When TiCuAgF8 (#156) is calculated with r²SCAN (remark: doubtful: the cell and its end members may not have kept one structure), the energy of mixing ΔE_mix (reference states: TiAg2F8 and TiCu2F8, both in space group P-3m1) is 14.14 meV atom⁻¹.